Formula	Space group	Method	Cell volume per atom [Å3/atom]
Ni2PtIn	P4/mmm	r²SCAN	13.9
rhombohedral B9C2N9	R3m	GGA-PBEsol	5.8